TiNb [Fd-3m] by rev-vdW-DF2 -> cell volume V 277.7 Å³, number of formula units Z 8